Simulation summary

Task: estimate the r2SCAN result for RhPd4Al5 [P4/mmm].
Answer: ⟨V_Bader⟩(Rh) 22.4 Å3, ⟨V_Bader⟩(Pd) 21.6 Å3 and ⟨V_Bader⟩(Al) 6.3 Å3

Q: What does r²SCAN+rVV10 give for FrRbSe2 [P-62m]?
A: The ⟨V_Bader⟩(Fr) is 45.7 Å3, the ⟨V_Bader⟩(Rb) is 31.0 Å3 and the ⟨V_Bader⟩(Se) is 42.5 Å3.

Q: What does r2SCAN give for Ba3VO6 [Cmc21]?
A: The ⟨V_Bader⟩(Ba) is 26.0 Å3, the ⟨V_Bader⟩(V) is 7.8 Å3 and the ⟨V_Bader⟩(O) is 18.7 Å3.

Task: estimate the r2SCAN result for ThCu4Al8 [I4/mmm].
Answer: ⟨V_Bader⟩(Th) 23.1 Å3, ⟨V_Bader⟩(Cu) 17.5 Å3 and ⟨V_Bader⟩(Al) 13.4 Å3

Q: What does r2SCAN give for Hf2Ni3Sn2 [R3m]?
A: The ⟨V_Bader⟩(Hf) is 14.3 Å3, the ⟨V_Bader⟩(Ni) is 15.1 Å3 and the ⟨V_Bader⟩(Sn) is 21.5 Å3.

Task: estimate the r2SCAN result for K2Bi2O5 [P1].
Answer: ⟨V_Bader⟩(K) 21.1 Å3, ⟨V_Bader⟩(Bi) 20.9 Å3 and ⟨V_Bader⟩(O) 18.2 Å3

Q: What does r2SCAN give for wurtz-stannite Cu2CdSiSe4?
A: The ⟨V_Bader⟩(Cu) is 15.4 Å3, the ⟨V_Bader⟩(Cd) is 21.2 Å3, the ⟨V_Bader⟩(Si) is 9.3 Å3 and the ⟨V_Bader⟩(Se) is 29.5 Å3.

Task: estimate the r2SCAN result for Ca2Sn3O8 [P63mc].
Answer: ⟨V_Bader⟩(Ca) 12.8 Å3, ⟨V_Bader⟩(Sn) 10.5 Å3 and ⟨V_Bader⟩(O) 15.9 Å3

Task: estimate the r2SCAN result for Sc2Rh12P7 [P-6].
Answer: ⟨V_Bader⟩(Sc) 10.7 Å3, ⟨V_Bader⟩(Rh) 15.2 Å3 and ⟨V_Bader⟩(P) 13.1 Å3

Task: estimate the r2SCAN result for CaCu2Al3 [Cmcm].
Answer: ⟨V_Bader⟩(Ca) 15.2 Å3, ⟨V_Bader⟩(Cu) 21.7 Å3 and ⟨V_Bader⟩(Al) 15.4 Å3

Q: What does r2SCAN give for V6CP2 [C2/m]?
A: The ⟨V_Bader⟩(V) is 10.5 Å3, the ⟨V_Bader⟩(C) is 10.6 Å3 and the ⟨V_Bader⟩(P) is 16.7 Å3.

Task: estimate the r2SCAN result for LaPtCuGe2 [I-4m2].
Answer: ⟨V_Bader⟩(La) 21.4 Å3, ⟨V_Bader⟩(Pt) 22.5 Å3, ⟨V_Bader⟩(Cu) 14.2 Å3 and ⟨V_Bader⟩(Ge) 18.2 Å3

Q: What does r²SCAN+rVV10 give for BiTe2Br4 [P-1]?
A: The ⟨V_Bader⟩(Bi) is 22.4 Å3, the ⟨V_Bader⟩(Te) is 36.1 Å3 and the ⟨V_Bader⟩(Br) is 37.9 Å3.

Q: What does r²SCAN+rVV10 give for CsTlIn2I8 [R-3]?
A: The ⟨V_Bader⟩(Cs) is 44.2 Å3, the ⟨V_Bader⟩(Tl) is 33.9 Å3, the ⟨V_Bader⟩(In) is 21.8 Å3 and the ⟨V_Bader⟩(I) is 53.3 Å3.

Task: estimate the r2SCAN result for V5Ru6As [Immm].
Answer: ⟨V_Bader⟩(V) 9.5 Å3, ⟨V_Bader⟩(Ru) 16.7 Å3 and ⟨V_Bader⟩(As) 13.5 Å3

Q: What does r2SCAN give for Cu2PdGe [I-4m2]?
A: The ⟨V_Bader⟩(Cu) is 11.3 Å3, the ⟨V_Bader⟩(Pd) is 15.8 Å3 and the ⟨V_Bader⟩(Ge) is 14.4 Å3.

Task: estimate the r2SCAN result for Y2RhIrAl4 [Amm2].
Answer: ⟨V_Bader⟩(Y) 15.9 Å3, ⟨V_Bader⟩(Rh) 33.2 Å3, ⟨V_Bader⟩(Ir) 37.1 Å3 and ⟨V_Bader⟩(Al) 12.4 Å3

Q: What does r2SCAN give for UFe2Ni [P4/mmm]?
A: The ⟨V_Bader⟩(U) is 17.8 Å3, the ⟨V_Bader⟩(Fe) is 12.0 Å3 and the ⟨V_Bader⟩(Ni) is 12.7 Å3.

Q: What does r2SCAN give for WMo2PtN [P4/mmm]?
A: The ⟨V_Bader⟩(W) is 13.9 Å3, the ⟨V_Bader⟩(Mo) is 13.2 Å3, the ⟨V_Bader⟩(Pt) is 19.9 Å3 and the ⟨V_Bader⟩(N) is 7.9 Å3.

Task: estimate the r2SCAN result for CeMo6S8 [R-3].
Answer: ⟨V_Bader⟩(Ce) 20.5 Å3, ⟨V_Bader⟩(Mo) 13.3 Å3 and ⟨V_Bader⟩(S) 22.4 Å3

Q: What does r2SCAN give for Fr4Rb3F8 [C2/m]?
A: The ⟨V_Bader⟩(Fr) is 38.6 Å3, the ⟨V_Bader⟩(Rb) is 28.1 Å3 and the ⟨V_Bader⟩(F) is 18.8 Å3.

Task: estimate the r2SCAN result for ScCo2P2 [P4/nmm].
Answer: ⟨V_Bader⟩(Sc) 10.4 Å3, ⟨V_Bader⟩(Co) 11.5 Å3 and ⟨V_Bader⟩(P) 15.2 Å3

Q: What does r²SCAN+U give for ZnNiScO4 [C2/c]?
A: The ⟨V_Bader⟩(Zn) is 10.8 Å3, the ⟨V_Bader⟩(Ni) is 7.8 Å3, the ⟨V_Bader⟩(Sc) is 8.0 Å3 and the ⟨V_Bader⟩(O) is 12.3 Å3.

Task: estimate the r²SCAN+rVV10 result for Y2OBr3 [C2/m].
Answer: ⟨V_Bader⟩(Y) 15.1 Å3, ⟨V_Bader⟩(O) 14.1 Å3 and ⟨V_Bader⟩(Br) 34.7 Å3